Simulation summary

compound, space group, method, result
B2 AuMg, Pm-3m, revPBE+D3(BJ), volume of the unit cell (2 atoms) 33.25 Å³
Co4MoV, C2/m, revPBE, unit-cell volume 145.3 Å³; number of formula units Z 2
Ge2Sc2Te5, P-3m1, r²SCAN+rVV10, cell volume 256.5 Å³; number of formula units Z 1
CdNaSb, P4/nmm, PET-OMat-S (machine-learned potential), cell volume (Z = 2) 170.6 Å³